Computed values

| compound | symmetry | functional | result |
|---|---|---|---|
| ScAg8Al4 | I4/mmm | r²SCAN | resistivity–mean free path product along the worst axis 16.3 ×10⁻¹⁶ Ω m² |
| BaCa2RhIn | P4/mmm | r²SCAN | resistivity–mean free path product along the worst axis 37.3 ×10⁻¹⁶ Ω m²; spin polarisation of the current -15 % |
| Ti3NbAu2C2 | P3m1 | r²SCAN | resistivity–mean free path product along the worst axis 17.5 ×10⁻¹⁶ Ω m² |
| Ba4BiAs2 | I-42d | r2SCAN+rVV10 | resistivity–mean free path product along the worst axis 49.9 ×10⁻¹⁶ Ω m² |